First-principles data

Crystal, Symmetry, Case, Theory, Result
Pb₂Ti₃O₈, "C2/m, monoclinic", -, DFT-r2SCAN, lowest optical phonon at the zone centre (negative if imaginary) 70.97 cm⁻¹; mean electronic relative permittivity 5.586; long-wavelength refractive index (mean over directions) 2.364
LiSrZnF₆, "P312, trigonal", ε_biax = +0.75% in the (0001) plane, MACE-MPA-0 (machine-learned potential), lowest optical phonon at the zone centre (negative if imaginary) 85.32 cm⁻¹
TaNbCu3Al3, P4mm, +3% biaxial strain in the (001) plane, DFT-HSE06, lowest optical phonon at the zone centre (negative if imaginary) 109.7 cm⁻¹
Mo₂TiSi₃, "Amm2, orthorhombic", -, DFT-PBEsol, lowest optical phonon at the zone centre (negative if imaginary) 97.76 cm⁻¹